DFT results

[HSE06] ussingite (Na2AlSi3O8(OH)): calculated smallest direct band-gap energy Eg,dir = 6.54 eV, calculated band gap with SOC = 6.52 eV
[HSE06] CsK3Se2 (Pmc2_1, No. 26): calculated smallest direct band-gap energy Eg,dir = 3.01 eV, calculated band gap with SOC = 2.94 eV
[HSE06] SrPtO3 (Pnma): calculated smallest direct band-gap energy Eg,dir = 1.73 eV, calculated band gap with SOC = 1.58 eV, calculated smallest direct gap including spin–orbit coupling (SOC) = 1.58 eV
[vdW-DF-cx] chalcopyrite CuGaSe2: calculated smallest direct band-gap energy Eg,dir = 0.09 eV [lab value: band gap 1.63 eV]
[HSE06] AcBi3S6 (P2_1/m, No. 11): calculated smallest direct band-gap energy Eg,dir = 2.04 eV
[optB88-vdW] beta-CdTeO3 (Pnma): calculated smallest direct band-gap energy Eg,dir = 2.72 eV
[HSE06] RhSbSe3 (Pnma, No. 62): calculated smallest direct band-gap energy Eg,dir = 1.34 eV, calculated band gap with SOC = 0.98 eV, calculated smallest direct gap including spin–orbit coupling (SOC) = 1.29 eV
[r²SCAN] Zn4Si2O7(OH)2·H2O (Imm2): calculated smallest direct band-gap energy Eg,dir = 4.04 eV
[HSE06] Na2VO(P2O7) (P21/c): calculated smallest direct band-gap energy Eg,dir = 4.09 eV
[HSE06] Sr2AgIrO6 (P-1, No. 2): calculated smallest direct band-gap energy Eg,dir = 1.59 eV
[HSE06] Y3Si2O8Cl (Pnma, No. 62): calculated smallest direct band-gap energy Eg,dir = 6.48 eV, calculated band gap with SOC = 6.32 eV
[HSE06] Bi2CmO4At (P4/mmm): calculated smallest direct band-gap energy Eg,dir = 1.75 eV
[HSE06] NiIrSbO6 (P4_2nm, No. 102): calculated smallest direct band-gap energy Eg,dir = 1.75 eV
[HSE06] Mg2NiWO6 (P21/c): calculated smallest direct band-gap energy Eg,dir = 4.03 eV, calculated band gap with SOC = 3.87 eV
[HSE06] AgAsSeS (Pm): calculated smallest direct band-gap energy Eg,dir = 0.19 eV, calculated band gap with SOC = 0.15 eV, calculated smallest direct gap including spin–orbit coupling (SOC) = 0.15 eV
[HSE06] BaCa4Cu2N4 (P4/ncc, No. 130): calculated smallest direct band-gap energy Eg,dir = 1.21 eV, calculated band gap with SOC = 1.16 eV